DFT results

r2SCAN+D3(BJ) run on rhombohedral HfZrVS6 (R3, rhombohedral) (remark: another spin order may be lower) finished: magnetic moment = 1.00 μB/formula unit
DFT (r2SCAN) run on orthorhombic CsRb2In6 (Imma, orthorhombic) finished: magnetic moment per formula unit = 0.00 μB
hybrid DFT (HSE06) run on SnSe (R-3m) finished: total magnetic moment per formula unit = 0.00 μB
r2SCAN+U run on monoclinic MnFeO3 (C2/c, monoclinic) finished: net moment = 0.00 μB/formula unit
DFT (r2SCAN) run on monoclinic RbRuS2 (C2/c, monoclinic) finished: net magnetic moment = 0.00 μB/formula unit
DFT (r2SCAN) run on trigonal Na2Ga4O7 (P-3, trigonal) finished: magnetic moment = 0.00 μB per formula unit
HSE06+D3 run on triclinic Sr19In2Sn19O40 (P1, triclinic) finished: total magnetic moment per formula unit = 0.00 μB
DFT (r2SCAN) run on orthorhombic La2CoO4 (Cmce) finished: magnetic moment = 0.00 μB per formula unit
DFT (r2SCAN) run on cubic NpAl2 (Fd-3m, cubic) (remark: other calculations of this phase find no net moment) finished: magnetic moment per formula unit = 4.36 μB
r2SCAN+rVV10 run on orthorhombic WRuCoNi (Pmmm, orthorhombic) (remark: other calculations of this phase find no net moment) finished: net moment = 1.09 μB/formula unit
DFT (PBEsol) run on monoclinic Co3CuGe4 (Pm, monoclinic) finished: magnetic moment = 0.00 μB per formula unit
DFT (r2SCAN) run on hexagonal TaRu7 (P-6m2, hexagonal) finished: magnetic moment per formula unit = 0.00 μB
DFT (r2SCAN) run on tetragonal YZr2N3 (P4/nmm, tetragonal) finished: magnetic moment per formula unit = 0.00 μB
DFT (r2SCAN) run on monoclinic YRu2VO7 (C2/c, monoclinic) finished: net moment per formula unit = 0.00 μB
DFT (r2SCAN) run on tetragonal Hf7SiO16 (P-4m2, tetragonal) finished: total spin moment per formula unit = 0.00 μB
r2SCAN+rVV10 run on trigonal zirconium phosphite (Zr(HPO3)2) (P-3m1, trigonal) finished: magnetic moment = 0.00 μB per formula unit